DFT results

At the r2SCAN+rVV10 level, Pb3Se2S (Immm) shows an energy above hull of 6 meV/atom, a cohesive energy of 3.63 eV/atom, a density of 8.01 g/cm³ and a formation energy with spin-orbit coupling of -0.555 eV/atom. According to r2SCAN+U, K2AgUCl8 (potassium silver uranium chloride) (P2/m) has an energy above hull of 46 meV/atom and a density of 2.88 g/cm³. At the r2SCAN+U level, Cu3Pb2B4O11 (P2/c) shows an energy above hull of 7 meV/atom, a density of 5.80 g/cm³ and a formation energy with spin-orbit coupling of -1.853 eV/atom. At the r2SCAN+rVV10 level, KAc5Se8 (I-4) shows an energy above hull of 0.0 meV/atom, a cohesive energy of 5.31 eV/atom, a density of 7.26 g/cm³ and a formation energy with spin-orbit coupling of -2.326 eV/atom. At the r²SCAN level, KAcPtO3 (potassium actinium platinum oxide) (C2/m) shows an energy above hull of 28 meV/atom, a cohesive energy of 5.22 eV/atom, a density of 8.27 g/cm³ and a formation energy with spin-orbit coupling of -2.115 eV/atom. At the r2SCAN+rVV10 level, MnH2S2 (C2/m) shows an energy above hull of 79 meV/atom, a cohesive energy of 3.32 eV/atom and a density of 2.51 g/cm³. At the r2SCAN+rVV10 level, C4H12Cl4FeP (P6_3mc) shows an energy above hull of 0.0 meV/atom, a cohesive energy of 3.81 eV/atom and a density of 1.64 g/cm³. At the r²SCAN level, AgLi2SiF8 (Cmmm) shows an energy above hull of 48 meV/atom, a cohesive energy of 4.30 eV/atom and a density of 3.83 g/cm³. According to r2SCAN+rVV10, Cs2NaZrBr6 (cesium sodium zirconium bromide) (Fm-3m) has an energy above hull of 31 meV/atom, a cohesive energy of 3.59 eV/atom and a density of 4.21 g/cm³. At the r2SCAN+rVV10 level, CsKFe2S4 (cesium potassium iron sulfide) (C2) shows an energy above hull of 14 meV/atom, a cohesive energy of 4.03 eV/atom and a density of 3.20 g/cm³. At the r2SCAN+rVV10 level, C12H12Cl4N2Pd (P-1) shows an energy above hull of 179 meV/atom, a cohesive energy of 4.72 eV/atom and a density of 2.06 g/cm³. At the r2SCAN+U+rVV10 level, K2NaMnBr5 (potassium sodium manganese bromide) (Cmc2_1) shows an energy above hull of 29 meV/atom and a density of 3.45 g/cm³. According to r2SCAN+rVV10, RbGd2Ag3Te5 (Cmcm) has an energy above hull of 0.0 meV/atom, a cohesive energy of 3.88 eV/atom, a density of 6.76 g/cm³ and a formation energy with spin-orbit coupling of -1.019 eV/atom. At the r²SCAN level, CuTiF6 (copper titanium fluoride) (P-1) shows an energy above hull of 0.0 meV/atom, a cohesive energy of 4.71 eV/atom and a density of 3.70 g/cm³. At the r2SCAN+U level, RbNpO11N3 (R-3c) shows an energy above hull of 0.0 meV/atom and a density of 3.75 g/cm³. At the r²SCAN level, low-temperature argyrodite GaAg9Se6 shows an energy above hull of 0.0 meV/atom, a cohesive energy of 2.98 eV/atom and a density of 7.19 g/cm³.